Simulation summary

According to DFT-HSE06, CsLi2Sb in Fm-3m has a unit cell volume (Z = 4) of 447.6 Å³ and a volume per atom of 27.97 Å³.

According to MEAM (force field), orthorhombic FeCo in Pmma, orthorhombic has a cell volume V of 46.25 Å³ and a number of atoms in the cell of 4.

According to DFT-r2SCAN, tetragonal LuMnN in P4/nmm, tetragonal has a volume of the unit cell (Z = 4) of 168.7 Å³ and a volume per atom of 14.06 Å³.

At the DFT-HSE06 level, tetragonal Ti2Ta2Ru in I4/mmm, tetragonal shows a unit-cell volume of 164.3 Å³ and a number of atoms in the cell of 10.

According to DFT-r2SCAN, monoclinic cadmium pyrovanadate in C2/m, monoclinic has a cell volume of 309.3 Å³ and a number of formula units Z of 2.

At the DFT-r2SCAN level, Ba2SrPbTe3S in Pm shows a unit cell volume of 303.3 Å³, a number of atoms in the cell of 8 and a volume per atom of 37.91 Å³.

At the DFT-r2SCAN level, Mn2CuGa in P4/mmm shows a cell volume of 54.80 Å³ and a number of formula units Z of 1.

According to CHGNet 0.3.0 (machine-learned potential), triclinic FeTiF6 in P-1, triclinic (remark: not the ground state) has a cell volume (8 atoms) of 119.2 Å³.

According to DFT-HSE06, Li2HgSiO4 in I-42m has a conventional cell volume (Z = 2) of 178.4 Å³ and a volume per atom of 11.15 Å³.

According to HSEsol, rhombohedral Ag3In4O8 in R-3m, rhombohedral has a cell volume V (hexagonal axes) of 683.5 Å³ and a number of formula units Z of 3.

According to r²SCAN+rVV10, monoclinic C2H10Cl4CuN2 in P21/c, monoclinic has a unit cell volume of 413.4 Å³ and a number of formula units Z of 2.

According to DFT-r2SCAN, tetragonal TaMo2O6 in P42/mnm, tetragonal has a unit cell volume of 207.7 Å³ and a number of formula units Z of 2.